Simulation summary

Within GFN1-xTB (tight binding), rhombohedral SbB₅N₆ [R32] is found to have a unit cell volume (hexagonal axes) of 368.6 Å³ and a number of atoms in the cell of 36.

tetragonal manganese mononitride [I4/mmm] was studied in PBEsol, where its cell volume V (Z = 2) equals 34.14 Å³ and its volume per atom equals 8.535 Å³.

Within r2SCAN, rhombohedral Ti₃Te₄ [R3̄] is found to have a unit-cell volume (hexagonal axes) of 1208 Å³, a number of atoms in the cell of 42 and a volume per atom of 28.77 Å³.

Tb2Al [P63/mmc] was studied in PBEsol, where its conventional cell volume equals 152.8 Å³ and its number of formula units Z equals 2.